triclinic AgIn3Se3Te2 [P1] by r2SCAN+rVV10 → unit-cell volume (9 atoms) 275.4 Å³, volume per atom 30.60 Å³
trigonal LaLu2O6Ti [P3m1] by PBE → unit-cell volume 129.9 Å³, number of formula units Z 1
orthorhombic Ag2CuIn [Pmm2] by PBEsol → unit-cell volume (Z = 1) 66.25 Å³
tetragonal Al2SSi [I-42d] by LDA → unit-cell volume 338.3 Å³, number of formula units Z 4, volume per atom 21.14 Å³
trigonal HfN3TiV [P3m1] by PBEsol → unit-cell volume 58.38 Å³, number of formula units Z 1
C12H10O4S2 [P-1] by r2SCAN+rVV10 → unit-cell volume (28 atoms) 282.2 Å³, volume per atom 10.08 Å³
W2Pt4Ni3 [C2/m] by PET-OMat-S (machine-learned potential) → unit-cell volume (Z = 2) 252.0 Å³, volume per atom 14.00 Å³
PtCd4 [I4/m] by PET-OMat-S (machine-learned potential) → unit-cell volume 197.5 Å³, number of atoms in the cell 10
orthorhombic AlCa4Ga3O10 [Fmm2] by r2SCAN → unit-cell volume (72 atoms) 868.0 Å³
Sc5BN6 [P3m1] by PET-MAD-S 1.6 (machine-learned potential) → unit-cell volume (Z = 1) 157.7 Å³
LaY2NpO8 [P2/m] by r2SCAN → unit-cell volume (Z = 1) 158.6 Å³
Mn3C2 [R-3c] by PET-OMat-S (machine-learned potential) → unit-cell volume (hexagonal axes) 279.8 Å³, number of formula units Z 6, volume per atom 9.328 Å³
cubic AlCuIrRu [F-43m] by r2SCAN → unit-cell volume 208.9 Å³, number of formula units Z 4, volume per atom 13.06 Å³
BeMg2SeS2 [Cm] by PBEsol → unit-cell volume 496.1 Å³, number of atoms in the cell 24, volume per atom 20.67 Å³
rhombohedral LaNbO6Sn2 [R-3] by PBEsol → unit-cell volume (hexagonal axes, 30 atoms) 447.5 Å³
orthorhombic Mg3MnN3 [Cmcm] by r2SCAN → unit-cell volume 322.6 Å³, number of formula units Z 4, volume per atom 11.52 Å³
orthorhombic AsCdP [I212121] by SevenNet-l3i5 (machine-learned potential) → unit-cell volume 296.5 Å³, number of formula units Z 4
beta-PbO [Pbcm] by r2SCAN+rVV10 → unit-cell volume 153.8 Å³, number of formula units Z 4, volume per atom 19.22 Å³
B2 RhAl [Pm-3m] by AM05 → unit-cell volume 26.23 Å³, number of formula units Z 1
rhombohedral AlCSiTa [R3m] by PET-OMAD-S (machine-learned potential) → unit-cell volume (hexagonal axes, Z = 3) 156.1 Å³
monoclinic CaP4 [P21/c] by r2SCAN → unit-cell volume (Z = 2) 231.8 Å³
monoclinic CrMn2S6 [C2/m] by rev-vdW-DF2 → unit-cell volume (18 atoms) 303.8 Å³
In3NP2 [Pm] by PBEsol → unit-cell volume (12 atoms) 259.6 Å³
tetragonal BaLu3 [P4/mmm] by PET-MAD-S 1.6 (machine-learned potential) → unit-cell volume (Z = 1) 134.1 Å³, volume per atom 33.52 Å³
monoclinic Cu2O4P [C2/c] by r2SCAN+rVV10 → unit-cell volume 313.3 Å³, number of atoms in the cell 28
SrCaRuH6 [F-43m] by r2SCAN → unit-cell volume 406.4 Å³, number of atoms in the cell 36, volume per atom 11.29 Å³
Sn3GeO8 [I-42m] by LDA → unit-cell volume 254.4 Å³, number of atoms in the cell 24
Ag2In2SeS3 [C2] by r2SCAN+rVV10 → unit-cell volume 400.0 Å³, number of formula units Z 2
tetragonal Al2Ir3Ta [P4/mmm] by revTPSS → unit-cell volume (6 atoms) 84.64 Å³, volume per atom 14.11 Å³
tetragonal B2CoIrSc [I-4m2] by r2SCAN+rVV10 → unit-cell volume 111.6 Å³, number of formula units Z 2
SrGeSe3 [C2/m] by r2SCAN+rVV10 → unit-cell volume (20 atoms) 550.2 Å³
tetragonal CoGeMn2 [P4/mmm] by rVV10 → unit-cell volume 48.93 Å³, number of formula units Z 1